vdW-DF-cx predicts that the strontium tin sulfide SrSnS2 (space group Pm, monoclinic) has a unit-cell volume (4 atoms) of 103.3 Å³ and a volume per atom of 25.83 Å³.
MACE-MPA-0 (machine-learned potential) gives pre-perovskite lead titanate a unit cell volume of 616.4 Å³, a number of formula units Z of 8 and a volume per atom of 15.41 Å³.
hybrid DFT (HSE06) predicts that BaMg2Si2O7 (space group C2/c, monoclinic) has a volume of the unit cell of 1278 Å³ and a number of formula units Z of 8.
WC gives LiInO2 (space group I41/amd) a cell volume V of 175.1 Å³ and a number of formula units Z of 4.